Calculated properties

* Ni3P(110) [I-4] on an In2Ge2O7(110) [C2/m] substrate: r²SCAN+rVV10 minimum distance across the interface d_min 1.96 Å, dipole-induced potential shift at the interface -0.69 eV
* NbSi2(10-11) [P6_222] on a TaSi2(10-11) [P6_422] substrate: r²SCAN+rVV10 minimum distance across the interface d_min 2.55 Å, contact potential 0.424 eV
* Ag(110) [Fm-3m] on a Ga2O3(100) [C2/m] substrate: r²SCAN+rVV10 minimum distance across the interface d_min 2.41 Å, dipole-induced potential shift at the interface 0.0236 eV
* Hf(10-11) [P6_3/mmc] on a MgAl2O4(110) [Fd-3m] substrate: r²SCAN+rVV10 minimum distance across the interface d_min 2.16 Å, dipole-induced potential shift at the interface 0.71 eV
* Mg(0001) [P6_3/mmc] on an AlN(0001)A [P6_3mc] substrate: r²SCAN+rVV10 minimum distance across the interface d_min 1.97 Å, dipole-induced potential shift at the interface -1.02 eV
* Y2BiO2(001) [I4/mmm] on a Cs2Se3(010) [Cmc2_1] substrate: r²SCAN+rVV10 minimum distance across the interface d_min 2.71 Å, dipole-induced potential shift at the interface 2.46 eV
* WN(10-10) [P-6m2] on a Sb2AsS2(20-1) [C2/m] substrate: r²SCAN+rVV10 minimum distance across the interface d_min 2.99 Å, dipole-induced potential shift at the interface 0.73 eV
* P63/mmc VP(10-10) on F-43m CdTe(110): r²SCAN+rVV10 minimum distance across the interface d_min 2.47 Å, dipole-induced potential shift at the interface 0.376 eV